LaAu2Sn (space group Fm-3m) | r²SCAN | R at λ = 450 nm 37 % | R at λ = 550 nm 62 % | R at λ = 633 nm 68 % | R at λ = 650 nm 69 %